Simulation summary

crystal  symmetry  theory  result
MoNiCa2O6  P-1  r2SCAN+U  unit cell volume (20 atoms) 257.0 Å³; volume per atom 12.85 Å³
In5C3N  P63mc  GGA-PBEsol  unit cell volume 297.2 Å³; number of atoms in the cell 18
GeScInSe4  I-4m2  PET-OMAD-S (machine-learned potential)  unit cell volume 328.3 Å³; number of atoms in the cell 14; volume per atom 23.45 Å³
monoclinic CrCl3  -  GGA-PBEsol  unit cell volume 377.0 Å³; number of formula units Z 4
In5P3As2  R3m  PET-OMat-S+D3(BJ) (machine-learned potential)  unit cell volume (hexagonal axes, 30 atoms) 802.2 Å³
Sn2AgAu  Pmma  GGA-PBEsol  unit cell volume (Z = 2) 179.9 Å³
Sn3Ge3N8  P-6  GGA-PBEsol  unit cell volume 199.0 Å³; number of formula units Z 1
Zr2CO  I41/amd  r²SCAN  unit cell volume 202.1 Å³; number of formula units Z 4
ordered Sb2Se0.5Te2.5  C2/m  GGA-PBE  unit cell volume 667.5 Å³; number of atoms in the cell 20
HfPd8In2  C2/m  r²SCAN  unit cell volume 355.7 Å³; number of formula units Z 2
L12 TiPt3  Pm-3m  LAK  unit cell volume 62.33 Å³; number of atoms in the cell 4; volume per atom 15.58 Å³
CaMgS2  P4/mmm  PET-MAD-S 1.6 (machine-learned potential)  unit cell volume (Z = 1) 82.38 Å³
MoZn2BaN4  P3121  r²SCAN  unit cell volume (Z = 3) 344.4 Å³; volume per atom 14.35 Å³
CdCu2GeSe2S2  Fmm2  DFT-LDA  unit cell volume (32 atoms) 654.6 Å³
NiWLi2K4As4  I222  r2SCAN+rVV10  unit cell volume 559.7 Å³; number of atoms in the cell 24
In5Rh6Zr  Cmmm  r²SCAN  unit cell volume 398.4 Å³; number of atoms in the cell 24
Sc4Sb3Se  Pmm2  HSE  unit cell volume (Z = 1) 196.4 Å³
NbTaNa2O6  C2  r²SCAN  unit cell volume 268.9 Å³; number of formula units Z 2
cubic RbBH4  F-43m  r2SCAN+D3  unit cell volume 323.5 Å³; number of atoms in the cell 24
D03 Fe3Ga  Fm-3m  HSE12s  unit cell volume 211.0 Å³; number of atoms in the cell 16
GaAl3In2N6  Pm  PET-MAD-S 1.6+D3(BJ) (machine-learned potential)  unit cell volume (12 atoms) 144.1 Å³
TlK2AsS3  P213  r2SCAN+rVV10  unit cell volume 795.5 Å³; number of atoms in the cell 28
OsMoTa6  I4/mmm  r²SCAN  unit cell volume (Z = 2) 273.3 Å³
Ga2ZnPt  Cmcm  r²SCAN  unit cell volume 258.4 Å³; number of atoms in the cell 16
Nowotny–Juza ZnLiP  -  PET-OMat-S (machine-learned potential)  unit cell volume 190.1 Å³; number of atoms in the cell 12
orthorhombic HfCaO3  Pnma  r2SCANh  unit cell volume (Z = 4) 253.0 Å³; volume per atom 12.65 Å³
SnSc2Se4  Fd-3m  r²SCAN  unit cell volume (56 atoms) 1546 Å³
SnCdSb2  R3m  PET-OMAD-S (machine-learned potential)  unit cell volume (hexagonal axes) 411.2 Å³; number of formula units Z 3
In4Ni  Pm-3m  PET-OMat-S (machine-learned potential)  unit cell volume (5 atoms) 125.8 Å³; volume per atom 25.16 Å³
CuGaSiSe4  Aem2  PET-OMat-S (machine-learned potential)  unit cell volume (Z = 4) 676.0 Å³; volume per atom 24.14 Å³
diamond cubic Si  -  GGA-PBEsol  unit cell volume 160.6 Å³; number of atoms in the cell 8
Ba4RhO  Cmcm  r²SCAN  unit cell volume 924.2 Å³; number of atoms in the cell 24